Crystal; Space group; Functional; Result
LiCoSc2; Fm-3m; SevenNet-0 (machine-learned potential); "cell volume 270.3 Å³; number of formula units Z 4; volume per atom 16.89 Å³"
BaMgMo2O8; C2/c; HSE06; cell volume (48 atoms) 813.1 Å³
orthorhombic Hg3Ag; Cmmm, #65; PBEsol; "cell volume 167.7 Å³; number of atoms in the cell 8"
tetragonal K4TeO5; I4, #79; r²SCAN; cell volume (20 atoms) 357.2 Å³
orthorhombic GeSi7C2; Imm2, #44; HSE12s; "cell volume 312.0 Å³; number of formula units Z 2"
orthorhombic Lu2Hf2WSi4; Pnma, #62; r²SCAN; cell volume (36 atoms) 641.5 Å³
CaTlBi; F-43m; PET-MAD-S 1.6 (machine-learned potential); cell volume (12 atoms) 418.7 Å³
tetragonal MgGa2SiN4; I-42m, #121; r²SCAN; "cell volume 175.2 Å³; number of atoms in the cell 16; volume per atom 10.95 Å³"